At the DFT-r2SCAN level, Ir5VTi6 [Cmmm, No. 65] shows a calculated band gap with SOC of 0.00 eV.